## rhombohedral AuCu6InS4 (space group R-3, #148)
GGA-PBE results
unit cell volume (hexagonal axes, 36 atoms): 639.0 Å³

## monoclinic Pb4SSeTe2 (space group C2, #5)
GFN1-xTB (tight binding) results
cell volume (32 atoms): 891.0 Å³

## Pt (space group I4/mmm)
GFN1-xTB (tight binding) results
cell volume (2 atoms): 34.72 Å³

## tetragonal Ni9ScSn2 (space group P4/mmm, #123)
r²SCAN results
volume of the unit cell (Z = 1): 150.0 Å³

## TiP-type AsHf (space group P63/mmc, #194)
r²SCAN results
conventional cell volume: 158.1 Å³
number of atoms in the cell: 8
volume per atom: 19.76 Å³

## monoclinic CuNbO2S (space group Cc, #9)
GGA-PBEsol results
unit cell volume (20 atoms): 263.1 Å³

## LaBi2O4Cl (space group P4/mmm)
GGA-PBEsol results
unit cell volume: 139.4 Å³
number of atoms in the cell: 8
volume per atom: 17.42 Å³

## cubic CHfRu6Ti (space group F-43m, #216)
r²SCAN results
cell volume V (36 atoms): 492.0 Å³
volume per atom: 13.67 Å³

## hexagonal In3Tm5 (space group P63/mcm, #193)
r²SCAN results
unit cell volume (Z = 2): 441.0 Å³

## orthorhombic NiRuY3 (space group Pmmn, #59)
r²SCAN results
cell volume (10 atoms): 228.0 Å³
volume per atom: 22.80 Å³

## orthorhombic GeSi4 (space group Imm2, #44)
GFN1-xTB (tight binding) results
volume of the conventional unit cell: 448.9 Å³
number of formula units Z: 4

## tetragonal HfO3Sr
RPBE results
cell volume (20 atoms): 287.4 Å³
volume per atom: 14.37 Å³

## Sc2In (space group I4/mmm)
GGA-PBEsol results
volume of the unit cell: 134.2 Å³
number of atoms in the cell: 6

## tetragonal Li3NbO4 (space group I4/mmm, #139)
r2SCAN+D3(BJ) results
unit cell volume: 139.5 Å³
number of formula units Z: 2

## trigonal Al2Br3P3Si2 (space group P31m, #157)
r2SCAN+D3(BJ) results
volume of the conventional unit cell: 267.8 Å³
number of formula units Z: 1

## Heusler MnCo2Si (space group Fm-3m)
GGA-PBE results
volume of the unit cell: 179.5 Å³
number of formula units Z: 4
volume per atom: 11.22 Å³

## tetragonal CaIn5Pd (space group P4/mmm, #123)
GGA-PBEsol results
unit cell volume (7 atoms): 162.1 Å³

## orthorhombic Cd2HgSSe2 (space group Cmc21, #36)
r2SCAN+rVV10 results
cell volume (24 atoms): 658.3 Å³

## monoclinic Si (space group C2/m, #12)
r2SCAN0 results
cell volume: 331.8 Å³
number of atoms in the cell: 16

## Na2PbSiSe4 (space group I-42m)
WC results
cell volume (Z = 2): 430.2 Å³

## TlGeF3 (space group P21/m)
r2SCAN+rVV10 results
volume of the conventional unit cell: 185.5 Å³
number of atoms in the cell: 10

## Rb2WF4Cl2 (space group P4/mmm)
GGA-PBEsol results
volume of the unit cell: 182.8 Å³
number of atoms in the cell: 9

## TaOs2B (space group Pnma)
GGA-PBE results
unit-cell volume (Z = 4): 208.3 Å³
volume per atom: 13.02 Å³

## cubic AlCuPtSc (space group F-43m, #216)
PET-OMat-S (machine-learned potential) results
unit-cell volume (Z = 4): 250.4 Å³
volume per atom: 15.65 Å³

## AgSn (space group R-3m)
GGA-PBEsol results
cell volume V (hexagonal axes): 126.6 Å³
number of formula units Z: 3

## orthorhombic Ag2SeSiTe2 (space group Imm2, #44)
r2SCAN+rVV10 results
volume of the unit cell (Z = 2): 334.0 Å³

## C14H24CoN2O15As4 (space group C2/c)
rVV10 results
conventional cell volume (240 atoms): 2465 Å³

## orthorhombic Ba3CaGeN4 (space group P212121, #19)
r²SCAN results
conventional cell volume: 746.3 Å³
number of atoms in the cell: 36

## rhombohedral GeN8Si5 (space group R-3m, #166)
GFN1-xTB (tight binding) results
unit cell volume (hexagonal axes): 386.5 Å³
number of formula units Z: 3

## 2H-MoSSe (space group P63mc, #186)
PET-OMat-S+D3(BJ) (machine-learned potential) results
cell volume (6 atoms): 111.0 Å³

## Y3IrC4 (space group Immm)
r²SCAN results
unit-cell volume (Z = 2): 222.7 Å³

## tetragonal CuHfRu2 (space group P4/mmm, #123)
rSCAN results
unit cell volume (4 atoms): 58.11 Å³
volume per atom: 14.53 Å³